DFT results

According to PBEsol, CoNiPt₂Si₂ in R3m, rhombohedral has a unit cell volume (hexagonal axes, Z = 3) of 254.6 Å³ and a volume per atom of 14.14 Å³.
According to PBEsol, LuYO4 in Cm has a unit cell volume of 147.6 Å³, a number of formula units Z of 2 and a volume per atom of 12.30 Å³.
At the PBEsol level, 2H-GeSi shows a unit cell volume of 85.82 Å³, a number of formula units Z of 2 and a volume per atom of 21.46 Å³.
At the PBE level, CNb₂Si in Pmmn, orthorhombic shows a volume of the unit cell of 114.2 Å³ and a number of formula units Z of 2.
According to r²SCAN, B₃Ga₄N₆P in R3m, rhombohedral has a volume of the conventional unit cell (hexagonal axes, 42 atoms) of 418.1 Å³ and a volume per atom of 9.954 Å³.
At the PBEsol level, Al₃CdGaO₈Zn in P-1, triclinic shows a volume of the conventional unit cell (14 atoms) of 143.5 Å³ and a volume per atom of 10.25 Å³.
At the GFN1-xTB (tight binding) level, AlAs₂Ga₂InP₂ in P2, monoclinic shows a unit cell volume of 185.3 Å³, a number of formula units Z of 1 and a volume per atom of 23.16 Å³.
At the r²SCAN level, Cd4S2SeTe in P-4m2 shows a unit cell volume of 228.6 Å³, a number of formula units Z of 1 and a volume per atom of 28.57 Å³.
At the HSE06+D3 level, CO₂S₁₂ in C2/m, monoclinic shows a volume of the unit cell of 714.9 Å³ and a number of atoms in the cell of 30.
At the rVV10 level, PSiSn₂Te₂ in P-4m2, tetragonal shows a volume of the unit cell (Z = 1) of 159.7 Å³.
At the r²SCAN level, Pd₂PtTa in I-4m2, tetragonal shows a volume of the unit cell (Z = 2) of 122.4 Å³ and a volume per atom of 15.30 Å³.
At the r²SCAN level, wurtzite SeZn in P6₃mc, hexagonal shows a conventional cell volume of 91.00 Å³, a number of formula units Z of 2 and a volume per atom of 22.75 Å³.
According to EAM (force field), Ta3TiW2Pt2 in I4mm has a volume of the unit cell of 271.5 Å³ and a number of formula units Z of 2.
According to PBE, AgAuO in P4/mmm has a conventional cell volume (3 atoms) of 49.51 Å³.
According to HSEsol, Ag₇AuBi₆Cl₄₂Cs₁₄ in P-1, triclinic has a unit cell volume (Z = 1) of 2130 Å³.
At the PET-MAD-S 1.6 (machine-learned potential) level, CuIn₃La in Fmm2, orthorhombic shows a conventional cell volume of 469.1 Å³ and a number of formula units Z of 4.